DFT results

Crystal	Symmetry	Functional	Remark	Result
SnFe₃	P6₃/mmc	PET-OMat-S (machine-learned potential)	-	unit cell volume 111.2 Å³; number of formula units Z 2
Mo₂H	I4₁/amd	DFT-LDA	-	unit cell volume 258.0 Å³; number of formula units Z 8; volume per atom 10.75 Å³
Ag2HfCl6	R-3	GGA-PBEsol	-	unit cell volume (hexagonal axes, Z = 3) 656.9 Å³
Ru₃W	P6₃/mmc	r²SCAN	-	unit cell volume (8 atoms) 112.3 Å³; volume per atom 14.04 Å³
PbZnSiSe4	I-4	r²SCAN+rVV10	-	unit cell volume 397.6 Å³; number of formula units Z 2
AlPGeS	P3m1	rVV10	-	unit cell volume (4 atoms) 90.26 Å³
La2RhIn8	P4/mmm	PET-OMat-S (machine-learned potential)	-	unit cell volume 283.1 Å³; number of atoms in the cell 11
GaTlCa₂	Fm-3m	GGA-PBE	-	unit cell volume (Z = 4) 437.1 Å³; volume per atom 27.32 Å³
HfTiSn4Al6	I-42m	HSE	-	unit cell volume 473.5 Å³; number of formula units Z 2
Cr3FeIr12	P4/mmm	r²SCAN	-	unit cell volume (16 atoms) 220.6 Å³
CsLiCuAgBr4	C2	MACE-MPA-0+D3(BJ) (machine-learned potential)	-	unit cell volume 501.9 Å³; number of formula units Z 2
Ca₄K₂Si₈O₂₁	P-1	r²SCAN	-	unit cell volume 480.9 Å³; number of atoms in the cell 35
Sr2AsI	R-3m	r²SCAN	-	unit cell volume (hexagonal axes, Z = 3) 434.2 Å³
RbKAl2Cl8	Cmmm	GGA-PBEsol	-	unit cell volume (24 atoms) 620.9 Å³; volume per atom 25.87 Å³
Sc5InN6	C2/m	GGA-PBE	-	unit cell volume (24 atoms) 282.9 Å³; volume per atom 11.79 Å³
InAu₆Ge	I4/mmm	r²SCAN	-	unit cell volume 295.5 Å³; number of formula units Z 2
GeSi₁₁	P-4m2	revPBE	-	unit cell volume (Z = 1) 252.5 Å³
Cr₂OSe	R-3m	PET-OMat-S (machine-learned potential)	not the ground state	unit cell volume (hexagonal axes) 184.1 Å³; number of formula units Z 3
Pt9AlSn2	P4/mmm	r²SCAN	-	unit cell volume 189.8 Å³; number of formula units Z 1; volume per atom 15.82 Å³
Cu₂Ba	P6/mmm	MS-B86bl	-	unit cell volume (Z = 1) 74.69 Å³
AuNi₂Y₂	Cmmm	r²SCAN	-	unit cell volume (10 atoms) 190.3 Å³
PtZrGe	Pnma	PET-OMAD-S (machine-learned potential)	-	unit cell volume 201.2 Å³; number of formula units Z 4
PtPdRh₆	Cmmm	HSE	-	unit cell volume 221.5 Å³; number of atoms in the cell 16
strontium monoaluminate	P2₁/m	GGA-PBEsol	-	unit cell volume 155.4 Å³; number of formula units Z 2; volume per atom 11.10 Å³
LN	P4mm	r²SCAN	-	unit cell volume 62.80 Å³; number of atoms in the cell 5
Co₂Sr₃O₇	I4/mmm	r²SCAN	-	unit cell volume 288.5 Å³; number of atoms in the cell 24
In₂Mg₂O₅	Pbam	r²SCAN	-	unit cell volume 396.4 Å³; number of formula units Z 4; volume per atom 11.01 Å³
InZn₃Ba₄	Pmm2	r²SCAN	-	unit cell volume (8 atoms) 292.3 Å³
AlFeRuTa	F-43m	GGA-PBEsol	-	unit cell volume (Z = 4) 216.1 Å³
PdRh	P3m1	r²SCAN	-	unit cell volume 57.32 Å³; number of atoms in the cell 4
Al₃FePt₄	P3m1	MACE-MPA-0 (machine-learned potential)	-	unit cell volume 118.0 Å³; number of atoms in the cell 8
Sb₃GaSe₄Te₂	Cm	rVV10	-	unit cell volume (20 atoms) 592.7 Å³